PBEsol gives rhombohedral BaOsF₆ [#166] (remark: without LO-TO splitting) a top zone-centre optical mode of 621 1/cm.